First-principles data

| Crystal | Space group | Case | Functional | Outward displacement of the outermost Y atoms relative to the slab centre [Å] |
|---|---|---|---|---|
| orthorhombic VYO4 | Cmcm | (010)-oriented surface, outermost layer a half-occupied layer of Y, subsurface 2 O | r²SCAN | -0.98 |